First-principles data

crystal, space group, theory, result, experiment
tetrarooseveltite (BiAsO₄), -, r2SCAN+rVV10, heat of formation -1.5 eV per atom, BiAsO4 (phase not stated): formation enthalpy = -795.21 kJ/mol (298.15 K)
Sn3Sb5, R-3m, r2SCAN, heat of formation 0.0 eV per atom, -
NbO(AsO₄), P4/n, r2SCAN, D_calc 4.67 g/cm3; signed distance to the hull of all other phases (positive above) -49 meV per atom; crystal binding energy relative to isolated atoms 5.47 eV per atom, -
La₂SnBr₂, R3̄m, r2SCAN+rVV10, D_calc 5.18 g/cm3; signed distance to the hull of all other phases (positive above) 24 meV per atom; crystal binding energy relative to isolated atoms 4.63 eV per atom, -